Computed values

Al(100) on top of PbSe(100), lattice match 2 | r2SCAN+rVV10 | minimum atom–atom distance between film and substrate 2.65 angstrom | interface dipole potential 0.486 eV
Al3GaZn4Y2 in P-4m2 | r²SCAN | Zn–Al nearest-neighbor distance 2.42 angstrom | Zn–Ga nearest-neighbor distance 2.55 angstrom | Y–Zn nearest-neighbor distance 3.14 angstrom